Calculated properties

r2SCAN+SOC run on orthorhombic Ti2Ta2Zn in Fmmm finished: cell volume = 338.0 Å³, number of formula units Z = 4
DFT-PBEsol run on monoclinic ordered Ta0.25Nb0.75Bi in C2 finished: conventional cell volume = 364.5 Å³, number of atoms in the cell = 16, volume per atom = 22.78 Å³
MACE-MPA-0 (machine-learned potential) run on MnNi5 in Cmmm finished: unit-cell volume = 135.1 Å³, number of formula units Z = 2
optB86b-vdW run on PtCuOSe in R3m finished: cell volume (hexagonal axes) = 173.0 Å³, number of formula units Z = 3, volume per atom = 14.42 Å³
PET-MAD-S 1.6 (machine-learned potential) run on monoclinic Pb2BiPS6 in C2/m finished: unit cell volume = 467.4 Å³, number of formula units Z = 2, volume per atom = 23.37 Å³
HSE06+D3(BJ) run on trigonal TiTaCSe2 in P3m1 finished: unit-cell volume = 78.59 Å³, number of atoms in the cell = 5, volume per atom = 15.72 Å³
PET-OMat-S (machine-learned potential) run on rutile niobium(IV) oxide in P4_2/mnm finished: unit cell volume (Z = 2) = 73.70 Å³, volume per atom = 12.28 Å³
DFT-PBEsol run on orthorhombic Au2GaSn2 in Cmc2_1 finished: unit cell volume (20 atoms) = 472.8 Å³, volume per atom = 23.64 Å³
SevenNet-0 (machine-learned potential) run on cubic Lu2Zr2S7 in Fd-3m finished: unit-cell volume (88 atoms) = 2004 Å³
DFT (r2SCAN) run on orthorhombic Tm2Ru2Sn in Fdd2 finished: cell volume (40 atoms) = 817.6 Å³
r2SCAN+U run on monoclinic Na2Li2NiTeO6 in C2 finished: conventional cell volume (Z = 2) = 249.8 Å³
DFT (LDA) run on orthorhombic NbW2MoB4 in Amm2 finished: conventional cell volume (Z = 2) = 163.7 Å³, volume per atom = 10.23 Å³